{"formula": "monoclinic C₁₄H₁₄MnN₂O₅S₂", "sg": "C2/c, no. 15", "xc": "HSE06", "calculated electronic band gap [eV]": 3.33}
{"formula": "(100) tetragonal AuCuRb₂Cl₂Br₄ surface", "sg": "I4/mmm, no. 139", "case": "7.4 Å film", "xc": "HSE06", "E_vac − E_CBM [eV]": 5.08}
{"formula": "orthorhombic PtCuS₂", "sg": "Pmna, no. 53", "xc": "r2SCAN", "mean Bader effective charge QB of Cu [e]": 0.66, "mean Bader effective charge QB of Pt [e]": 0.26, "mean Bader effective charge QB of S [e]": -0.46}
{"formula": "wurtzite-stannite Cu₂HgSiS₄(010) contacted by hexagonal VB₂(101̄1)", "xc": "r²SCAN+rVV10 with HSE06 band edges", "remark": "this method failed a lab check: a barrier's change between two metals on one substrate", "Ec − EF at the interface [eV]": 0.0416, "EF − Ev at the interface [eV]": 1.60}
{"formula": "tetragonal Cu₂CoMo", "sg": "P4/mmm, no. 123", "case": "on the lattice of MoCoNi2", "xc": "MS1", "net magnetization [μ_B/atom]": 0.72}
{"formula": "monoclinic Sr₂Te₃O₈", "sg": "C2/c, no. 15", "xc": "r2SCAN", "E_above_hull [meV per atom]": 40, "cohesive energy [eV/atom]": 4.40, "volumetric mass density [g cm⁻³]": 4.04, "formation enthalpy with spin-orbit coupling [eV/atom]": -1.844}
{"formula": "Hf2CoNi", "sg": "Amm2", "xc": "LDA", "remark": "doubtful: it includes the strain energy of another functional's geometry", "formation energy from the elements [eV/atom]": -0.50}
{"formula": "monoclinic YSbSe₃", "sg": "P2₁/m, no. 11", "xc": "HSE06 with spin–orbit coupling", "intrinsic carrier concentration at 600 K [per cm³]": 3e+14, "intrinsic carrier concentration at 900 K [per cm³]": 3.3e+16}
{"formula": "Fd-3m C(100) on Ibam Ba2ZnSb2(010)", "xc": "r²SCAN+rVV10 with HSE06 band edges", "Ev(C) - Ev(Ba₂ZnSb₂) [eV]": -1.06, "Ec(C) - Ec(Ba₂ZnSb₂) [eV]": 3.63}
{"formula": "triclinic RhFeKSe₃", "sg": "P1̄, no. 2", "xc": "r²SCAN shifted to the HSE06 gap", "calculated optical absorption onset relative to Eg [eV]": 0.31, "direct absorption edge (α = 10 μm⁻¹) [eV]": 1.78, "α_dir(589 nm) [per μm]": 24, "limiting efficiency of a 0.5-micrometre-thick solar cell based on the direct absorption spectrum [%]": 22.8}
{"formula": "triclinic C₂₀H₁₈B₂N₂O₁₂", "sg": "P1̄, no. 2", "xc": "r²SCAN+rVV10 shifted to the HSE06 gap", "direct absorption edge (α = 1 μm⁻¹) [eV]": 4.26, "calculated optical absorption onset relative to Eg [eV]": 0.13, "direct absorption edge (α = 10 μm⁻¹) [eV]": 4.33, "α_dir(589 nm) [per μm]": 0.00, "limiting efficiency of a 0.5-micrometre-thick solar cell based on the direct absorption spectrum [%]": 0.0}
{"formula": "tetragonal MnNaAs", "sg": "P4/nmm, no. 129", "xc": "r2SCAN", "effective mass of holes in the a–b plane [mₑ]": 0.47, "effective mass of holes in the c direction [mₑ]": 11}
{"formula": "HfCoAl2", "sg": "Cmcm", "xc": "r2SCAN", "average QTAIM atomic volume of Hf [Å3]": 15.0, "average QTAIM atomic volume of Co [Å3]": 25.4, "average QTAIM atomic volume of Al [Å3]": 10.3}
{"formula": "orthorhombic Cu₄AuLi₅", "sg": "Cmmm, no. 65", "xc": "PET-OMat-S (machine-learned potential)", "min. optical phonon freq. at Γ (imag. as negative) [cm^-1]": 54.23}
{"formula": "tetragonal In₂CuAsSe₂", "sg": "I4̄m2, no. 119", "xc": "r²SCAN+rVV10", "occupied As 4s band center relative to the Fermi level [eV]": -11.21, "As 4p orbital occupancy per atom": 3.8, "occupied As 4p band center relative to the Fermi level [eV]": -3.23, "Se 4p orbital occupancy per atom": 4.6, "occupied Se 4p band center relative to the Fermi level [eV]": -3.64}
{"formula": "rhombohedral ZrTl₃K₃O₈", "sg": "R3̄m, no. 166", "xc": "HSE06", "calculated electronic band gap [eV]": 2.19}
{"formula": "monoclinic gallium oxide", "case": "Be_Ga-Ti_Ga complex", "xc": "r2SCAN", "remark": "the host may rearrange around Be_Ga–Ti_Ga(+2)", "charge-state transition level (2+/+) referenced to the VBM [eV]": -0.38}
{"formula": "Ba3Ga2Ge3", "sg": "Cmcm", "xc": "r2SCAN", "Drude plasma frequency [eV]": 1.87, "RMS Fermi velocity [×10⁵ m/s]": 3.74, "resistivity–mean free path product (ρλ) [×10⁻¹⁶ Ω m²]": 55.7, "lowest free-carrier plasma energy [eV]": 1.17, "ωp,max [eV]": 2.61, "best-axis ρλ [×10⁻¹⁶ Ω m²]": 30.0}
{"formula": "tetragonal Sc₃Y₂", "sg": "I4/mmm, no. 139", "xc": "HSEsol", "mean density of states in a window of roughly ±0.4 eV centred on EF [states/eV per atom]": 1.393}
{"formula": "orthorhombic InMgCsF₆", "sg": "Imma, no. 74", "xc": "r2SCAN", "principal EFG component Vzz at the Cs site [×10²¹ V/m²]": -1.77, "EFG asymmetry (Cs)": 0.02, "size of the Cs NMR quadrupolar coupling CQ [MHz]": 0.147, "highest Cs NQR frequency [MHz]": 0.032, "principal EFG component Vzz at the Mg site [×10²¹ V/m²]": -1.55, "EFG asymmetry (Mg)": 0.02}
{"formula": "CoMn2SiO4", "sg": "Cm", "xc": "r²SCAN+U", "maximum sphere-projected spin moment [μ_B]": 4.03}
{"formula": "monoclinic OsLa₂LiO₆", "sg": "P2₁/c, no. 14", "xc": "r2SCAN", "calculated Eg^dir [eV]": 1.18, "calculated Eg^SOC [eV]": 1.07}
{"formula": "t-ZrO₂(100)/monoclinic BiO₂(100) interface", "xc": "r²SCAN+rVV10", "ideal work of separation (W_sep) [J m-2]": 1.24, "d_min (film–substrate) [Å]": 2.07, "interface dipole [eV]": 0.405}
{"formula": "litharge (lead(II) oxide)", "case": "at 300 K", "xc": "r²SCAN+rVV10", "lattice thermal conductivity [W m-1 K-1]": 7.4, "κ_lat without phonon-isotope scattering [W m-1 K-1]": 7.4, "polycrystalline lattice thermal conductivity (100 nm grain size) [W m-1 K-1]": 5.5, "lattice component of thermal diffusivity [mm²/s]": 4.0, "CV per unit volume [MJ/(m³ K)]": 1.84, "heat-capacity-weighted relative anharmonic linewidth (% of phonon frequency)": 3.2, "measured": "PbO (phase not stated): thermal conductivity = 2.77 W/(m K) (ceramic, 311 K, not fully dense, bulk density 7.98 g/cm3, high vacuum apparatus)"}